DFT results

We ran DFT (PBE) on Li2TaVSe6 (space group R3) and found that its cell volume V (hexagonal axes) is 649.9 Å³ and its number of formula units Z is 3.
We ran PET-OMAD-S+D3(BJ) (machine-learned potential) on Ba2SI2 (space group C2/m) and found that its cell volume V is 388.0 Å³, its number of formula units Z is 2 and its volume per atom is 38.80 Å³.
When BaRhSiGe2 (space group Fmm2) is calculated with DFT (PBEsol), the cell volume V is 400.1 Å³ and the number of formula units Z is 4.
We ran r2SCAN meta-GGA on monoclinic BiFO2Pb (space group P2_1/m, no. 11) and found that its cell volume V (Z = 2) is 182.4 Å³ and its volume per atom is 18.24 Å³.
We ran r2SCAN meta-GGA on triclinic Al2NP5Si2Sr2 (space group P1, no. 1) and found that its cell volume V (Z = 1) is 249.5 Å³.
When rhombohedral CCdN2 (space group R-3m, no. 166) is calculated with DFT (PBEsol), the cell volume V (hexagonal axes) is 157.3 Å³ and the number of formula units Z is 3.
We ran DFT (PBEsol) on Cu2CdSnSTe3 (space group Cm) and found that its cell volume V (16 atoms) is 432.2 Å³ and its volume per atom is 27.01 Å³.
We ran r2SCAN+rVV10 on rhombohedral CdO3Zn2 (space group R3m, no. 160) and found that its cell volume V (hexagonal axes, 18 atoms) is 223.6 Å³.
We ran DFT (PBE) on tetragonal O6SnSr2Ti (space group P4mm, no. 99) and found that its cell volume V (Z = 1) is 132.1 Å³.
We ran r2SCAN+rVV10 on orthorhombic O2Zr (space group Pca2_1, no. 29) and found that its cell volume V (12 atoms) is 135.6 Å³ and its volume per atom is 11.30 Å³.
When MoCo2CuAl4 (space group R-3m) is calculated with DFT (PBEsol), the cell volume V (hexagonal axes, 24 atoms) is 304.3 Å³.
We ran SevenNet-0 (machine-learned potential) on rhombohedral GdKSe2 (space group R-3m, no. 166) and found that its cell volume V (hexagonal axes) is 364.6 Å³ and its number of atoms in the cell is 12.
When V12PtGe3 (space group Pmmm) is calculated with r2SCAN meta-GGA, the cell volume V is 213.9 Å³ and the number of formula units Z is 1.
When Sn3ZnO4 (space group Pmm2) is calculated with PBE+D3(BJ), the cell volume V (8 atoms) is 138.8 Å³.
We ran DFT-LDA on tetragonal Au2BaMg2 (space group I4/mmm, no. 139) and found that its cell volume V is 235.4 Å³ and its number of formula units Z is 2.
We ran HSE06 hybrid DFT on monoclinic Ba15CaCu8O24 (space group C2, no. 5) and found that its cell volume V is 1606 Å³, its number of formula units Z is 2 and its volume per atom is 16.73 Å³.